Simulation summary

According to r²SCAN, CaCo2Si2 (I4/mmm) has a minimum Co–Si interatomic distance of 2.25 Å and a minimum Ca–Si interatomic distance of 3.04 Å.

According to r2SCAN+rVV10, TlSe-type In0.5Ga0.5Te(1 1 0) surface (outermost layer a half-occupied layer of In, subsurface Te) has a surface energy γ of 0.29 J/m^2.

At the r2SCAN+rVV10 with HSE06 band edges level, a NbGa3(001) (I4/mmm) contact on zinc gallium selenide (100) (I-4) (remark: this method failed a lab check: a barrier's change between two metals on one substrate) shows a φBn of 1.49 eV and a φBp of 0.93 eV.

At the r2SCAN+D3(BJ) level, As4S3O (P1) (+3% biaxial strain in the (001) plane, other dimensions held) shows a mean NN distance of 2.126 Å, a shortest bond length from S to its first coordination sphere of 2.273 Å and a longest S bond length in the first coordination shell of 2.353 Å.

At the r2SCAN with spin–orbit coupling level, CoAuGe2 (R-3m) shows a MCA constant of -2.36 MJ/m³ and a magnetic anisotropy energy (MAE) of -0.95 meV per magnetic atom.

According to r²SCAN, Mg2Ag7InSb2 (Cmmm, No. 65) has a minimum Mg–Ag interatomic distance of 2.84 Å, a closest Ag–Ag contact distance of 2.85 Å, a minimum Ag–Sb interatomic distance of 2.91 Å and a minimum Ag–In interatomic distance of 2.96 Å.

According to r2SCAN+U, BaPr2NiO5 (Immm, No. 71) has a per-atom electron population of the occupied Ba(5p) states of 5.9, a band center ε_5p − E_VBM of occupied Ba states of -11.86 eV, a per-atom electron population of the occupied Pr(5d) states of 1.3, a band center ε_5d − E_VBM of occupied Pr states of -2.68 eV, a per-atom electron population of the occupied Ni(3d) states of 8.2 and a band center ε_3d − E_VBM of occupied Ni states of -2.81 eV.

At the GGA-PBEsol level, IrTl2SbO8 (Cmmm) shows a density of electronic states g(E) within roughly 0.4 eV on either side of the Fermi level of 0.283 states/eV per atom, a spin polarization near EF of 24.98 % and a maximum local spin moment of 0.668 μ_B.

At the r2SCAN+rVV10 level, CuMnIn4Se8 (R3m, No. 160) shows a bulk elastic modulus of 66 GPa.

According to r2SCAN shifted to the HSE06 gap, Ca2ZnP2 (Cmc21) has a na(589 nm) of 3.29, a RI at 589 nm (along b) of 3.36 and a refractive index along the c axis at 589 nm of 3.35.

According to r2SCAN+rVV10, PdGeSeS2 (C2/m) has an elastic tensor component C46 of 1.8 GPa.

According to rev-vdW-DF2, ordered Al2S2Te0.5Se0.5 (Cm, No. 8) has a me* of 0.60 mₑ.

At the PET-OMAD-S (machine-learned potential) level, MoGa2 (P6_222, No. 180) shows an average volume per atom of 17.4 Å³ per atom.

At the r2SCAN+rVV10 level, ordered Bi2Se1.5S1.5 (Pmc2_1, No. 26) shows an in-plane electron effective mass of 0.67 mₑ, an electron DOS effective mass of 1.1 mₑ, an electron effective density of states (Nc) at 300 K of 3e+19 cm⁻³, an energy separation to the next conduction band of 0.08 eV, a hole effective mass of 1.0 mₑ and an in-plane hole effective mass of 0.85 mₑ.

At the r2SCAN+rVV10 level, Cs2Y2ZrSe6 (C2/m, No. 12) shows a bulk elastic modulus of 34 GPa.

At the HSE level, Cs2NaInBr4 (P2/m, No. 10) shows a calculated minimum direct energy gap of 3.68 eV and a calculated energy gap including spin-orbit interaction of 3.43 eV.

At the r2SCAN with HSE06 band edges level, Pb on Ga's site in β-Ga2O3 (C2/m) (site 4i at 0.34 0 0.19) shows a number of unpaired electrons (q = +1) of 0.00, a number of unpaired electrons (q = 0) of 1 and a number of unpaired electrons (q = -1) of 0.00.

According to r2SCAN+rVV10, a KSnAs(10-10) (P6_3mc)/strontium sulfide (100) (Fm-3m) stack has an interface separation energy of 0.555 J/m^2, a closest atomic contact across the interface of 2.63 Å and an interfacial dipole energy of 0.602 eV.

At the HSE level, VFeRuGa (F-43m, No. 216) shows a calculated band gap of 0.00 eV.

According to r²SCAN, Ti5BBi3 (P6_3/mcm, No. 193) has a Ti 3d PDOS at EF (states/eV/Ti atom) of 0.58, a B 2p PDOS at EF (states/eV/B atom) of 0.070, a Bi 6s PDOS at EF (states/eV/Bi atom) of 0.006 and a Bi 6p PDOS at EF (states/eV/Bi atom) of 0.037.

At the r²SCAN level, Nb2TiVO8 (Cmmm, No. 65) shows an average volume per atom of 11.1 Å³ per atom.

According to OFR2, ordered NbAl0.5Ga0.5 (C2/c, No. 15) has a density of electronic states g(E) within roughly 0.4 eV on either side of the Fermi level of 0.365 states/eV per atom.

According to r²SCAN, Ca2MgIn2 (C2/m) has a minimum Mg–In interatomic distance of 2.88 Å, a closest In–In contact distance of 2.90 Å and a minimum Ca–In interatomic distance of 3.29 Å.

At the r2SCAN+U level, CrVF6 (R-3) shows a Pugh's ratio B/G of 0.94, a speed of sound (longitudinal) of 5.05 km/s, a transverse sound velocity of 3.35 km/s, an average sound speed v_avg of 3.66 km/s, a θD of 477 K and a minimum lattice thermal conductivity of 1.2 W m-1 K-1.

At the r2SCAN+rVV10 level, C4H5ON2I (P-1, No. 2) shows an elastic tensor component C45 of -0.5 GPa, an elastic tensor component C46 of 3.3 GPa and an elastic tensor component C56 of -1.8 GPa.

According to r2SCAN+D3(BJ), Ca2P2O7 (C2/m, No. 12) has a minimum optical phonon frequency ω_min at the Γ point (imaginary modes negative) of 89.49 cm-1, a ⟨ε∞⟩ of 2.647 and a mean long-wavelength refractive index of 1.627. In experiments on Ca2P2O7 (phase not stated), the refractive index is 1.585 (at 589 nm).

According to LDA, MnGe2 (I4/mcm) has a total magnetic moment per atom of 0.00 Bohr magnetons per atom.

According to r2SCAN+rVV10, R-3m Bi3Se4(0001) on Pnma GeS(100) (remark: this method failed a lab check: work of separation) has an interface separation energy of 0.29 J/m^2.

At the r²SCAN level, Ag3Al (I4/mmm) shows a free-carrier plasma energy without interband screening of 8.75 eV, a lowest principal unscreened plasma frequency of 8.50 eV, a Q_LSP (−ε′/ε″) at 633 nm of 1.6, a fraction of incident sunlight absorbed by an opaque specimen of 19 %, a visible light transmittance of a 10 nm film of 38 % and a width of the photon-energy range with hyperbolic dispersion of 0.00 eV.

According to r²SCAN, HfVMnC (I4mm, No. 107) has a maximum atomic magnetic moment μ_max of 2.48 μ_B, a saturation magnetisation μ_0M_s of 0.11 T and an unsigned degree of spin polarisation at EF of 30 %.

At the DD-RSH-CAM level, C6H2F4O2 (P2_1/c, No. 14) (+3% biaxial strain in the (010) plane) shows a calculated smallest direct gap of 6.660 eV.

According to r2SCAN shifted to the HSE06 gap with spin–orbit coupling, CsAu3Se2 (P-3m1, No. 164) has a calculated offset of the absorption onset above the band gap of 0.14 eV, a direct absorption edge (α = 10 μm⁻¹) of 2.83 eV, a direct absorption coefficient at 589 nm of 0.00 per μm and a theoretical maximum power conversion efficiency of a 0.5 μm thick solar cell from direct absorption of 13.5 %.